DFT results

We ran DFT (r2SCAN) on SrB2C2 (#140) (at a temperature of 600 K) and found that its median group velocity of heat-carrying phonons along the direction of lowest thermal conductivity is 3.7 km/s and its median τph (heat carriers, lowest-κ direction) is 14 ps. When a (1 0 -1)-oriented surface of yttrium iron chromium oxide Y2FeCrO6 (#14) (top layer O, then 2 O and Y) is calculated with r²SCAN+U, the surface relaxation Δz of the outer O atoms (relative to the slab center, outward positive) is -1.41 angstrom. When the zirconium tantalum niobium nitride ZrTaNb2N4 (#99) is calculated with hybrid DFT (HSE06) (remark: doubtful: it includes the strain energy of another functional's geometry), the formation energy is -1.2 eV per atom. We ran DFT (r2SCAN) on ordered Sr0.5Ca0.5RuOsAs2 (#21) and found that its shear modulus μ is 42 GPa and its E-modulus is 106 GPa.